compound & space group & method & remark & result \\
\hline
Nb8V & I4/mmm & r²SCAN & - & cell volume V (Z = 2) 317.3 Å³ \\
TiWC & P3m1 & GGA-PBEsol & - & cell volume V 36.94 Å³; number of atoms in the cell 3; volume per atom 12.31 Å³ \\
Cu3Ta7O19 & P63/m & r2SCAN+rVV10 & - & cell volume V (Z = 2) 674.0 Å³ \\
In$_3$CuS$_3$Te$_2$ & P$\bar{6}$2m, No. 189 & GGA-PBE & - & cell volume V (Z = 1) 310.5 Å³ \\
delta-Al$_3$Ni$_2$ & - & GGA-PBEsol & - & cell volume V (5 atoms) 67.47 Å³ \\
ordered Mg$_{0.2}$Hg$_{0.4}$Zn$_{0.4}$Te & I$\bar{4}$m2, No. 119 & GGA-PBEsol & - & cell volume V (20 atoms) 631.1 Å³; volume per atom 31.56 Å³ \\
Ga6N3P2As & P3m1 & GGA-PBEsol & - & cell volume V (12 atoms) 190.1 Å³; volume per atom 15.84 Å³ \\
Ti$_2$W$_3$As$_4$ & Cm, No. 8 & r²SCAN & - & cell volume V (18 atoms) 307.6 Å³; volume per atom 17.09 Å³ \\
CdHg$_3$Zn$_2$O$_6$ & P3m1, No. 156 & rSCAN & - & cell volume V 182.0 Å³; number of formula units Z 1 \\
Cd$_8$SeTe$_7$ & Pmm2, No. 25 & GGA-PBEsol & doubtful: two programs disagree under PBEsol & cell volume V 529.3 Å³; number of formula units Z 1; volume per atom 33.08 Å³ \\
WMo3 & P2/m & GGA-PBEsol & - & cell volume V (4 atoms) 61.69 Å³ \\
AlGe2AsO8 & Immm & r²SCAN & - & cell volume V (24 atoms) 219.4 Å³ \\
Ca$_6$InN$_5$ & P6$_3$/mcm, No. 193 & r²SCAN & - & cell volume V 444.7 Å³; number of atoms in the cell 24 \\
Sr$_2$CaMoO$_6$ & P2$_1$/c, No. 14 & r²SCAN & - & cell volume V (20 atoms) 276.0 Å³ \\
Cu$_3$AsSe$_3$S & R3m, No. 160 & DFT-LDA & - & cell volume V (hexagonal axes, 24 atoms) 472.3 Å³; volume per atom 19.68 Å³ \\
PtCo$_2$Ge$_4$ & R$\bar{3}$m, No. 166 & HSE & - & cell volume V (hexagonal axes) 309.2 Å³; number of atoms in the cell 21; volume per atom 14.72 Å³ \\
In$_5$P$_2$As$_2$Sb & I$\bar{4}$m2, No. 119 & PET-OMAD-S+D3(BJ) (machine-learned potential) & - & cell volume V 547.1 Å³; number of formula units Z 2 \\
Ga4AlBAs6 & P3m1 & SevenNet-0 (machine-learned potential) & - & cell volume V 261.8 Å³; number of formula units Z 1; volume per atom 21.82 Å³ \\
MgFe$_3$O$_6$ & R3, No. 146 & r2SCAN+U & - & cell volume V (hexagonal axes) 600.6 Å³; number of formula units Z 6; volume per atom 10.01 Å³ \\
lithium phosphorodifluoridate (LiPO$_2$F$_2$) & P$\bar{4}$2$_1$m, No. 113 & r²SCAN & - & cell volume V (Z = 2) 158.6 Å³ \\
ZrHfNbN$_3$ & P3m1, No. 156 & r2SCAN+SOC & - & cell volume V 68.71 Å³; number of atoms in the cell 6 \\
SiGe$_5$C$_6$ & P31m, No. 157 & DFT-LDA & - & cell volume V (12 atoms) 137.3 Å³ \\
Sn$_7$GeO$_8$ & Cm, No. 8 & DFT-LDA & doubtful: it relaxed to a cell whose proportions differ from the given one's by over 8% & cell volume V 515.9 Å³; number of formula units Z 2 \\
CoMnF$_6$ & P312, No. 149 & r2SCAN+U & - & cell volume V 89.60 Å³; number of atoms in the cell 8 \\
Mg2Cd2SeTe3 & Fmm2 & PET-OMAD-S (machine-learned potential) & - & cell volume V 1024 Å³; number of formula units Z 4 \\
NiV & Pm$\bar{3}$m, No. 221 & PET-OMat-S (machine-learned potential) & - & cell volume V (2 atoms) 24.66 Å³; volume per atom 12.33 Å³ \\
Ge$_3$Si$_3$N$_8$ & P$\bar{6}$, No. 174 & PET-OMAD-S (machine-learned potential) & - & cell volume V 159.3 Å³; number of formula units Z 1 \\
europium diselenide (EuSe$_2$) & I4/mmm, No. 139 & r²SCAN & - & cell volume V 296.1 Å³; number of atoms in the cell 12 \\
Ru$_2$Co & P$\bar{6}$2m, No. 189 & GGA-PBEsol & - & cell volume V (6 atoms) 73.69 Å³ \\
CdZnSSe & R3m, No. 160 & PET-OMat-S (machine-learned potential) & - & cell volume V (hexagonal axes) 298.1 Å³; number of formula units Z 3 \\
BiCuSeBr$_2$ & Pnma, No. 62 & HSE06+D3 & - & cell volume V (20 atoms) 481.4 Å³ \\
AlPaBr$_8$ & Pm, No. 6 & r²SCAN & - & cell volume V 365.8 Å³; number of atoms in the cell 10 \\